Zr5ReOs4 (space group P4/m) | r²SCAN | plasma energy ħω_p (r2SCAN): 5.19 eV | line resistivity at 8 nm linewidth and 300 K (square cross-section, r2SCAN): 17.6 μΩ-cm | ρph(77 K) from Ziman's resistivity formula: 0.53 μΩ-cm | Drude relaxation time at 300 K (r2SCAN): 50.9 fs | r2SCAN phonon-limited TCR at 300 K: 0.365 % per K | ρ_max/ρ_min over crystal directions in r2SCAN: 1.05